Simulation summary

When K2Mn(SO4)2·2H2O [P-1] is calculated with r2SCAN0 (remark: in its own antiferromagnetic order), the net magnetic moment per formula unit is 0.00 μB. We ran r²SCAN on ScGa2N3 [Pmn2_1] and found that its net magnetic moment is 0.00 μB per formula unit. We ran r²SCAN on U4Zr5C9 [P-31m] (remark: the magnetic order is undecided) and found that its net magnetic moment per formula unit is 1.17 μB. We ran r2SCAN+rVV10 on TiP-type zirconium monoarsenide [P6_3/mmc] and found that its magnetic moment is 0.00 μB/formula unit. When Ba3U2N6 [I4/mmm] is calculated with r²SCAN, the net magnetic moment per formula unit is 0.00 μB. When BaSc2Sn3 [C2/m] is calculated with r²SCAN (remark: the magnetic order is undecided), the net magnetic moment is 0.00 μB/formula unit. When Ba2ZnPN [C2/m] is calculated with r2SCAN+rVV10, the magnetic moment per formula unit is 0.00 μB. We ran r²SCAN on Cs4Al2O4(O2) [P-1] and found that its net magnetic moment is 0.00 μB/formula unit.